DFT results

Calculations on In2SbP (I-42d) with strained cells' levels (r2SCAN, without spin-orbit coupling) yield a deformation potential constant E_1 for electrons of 6.9 eV.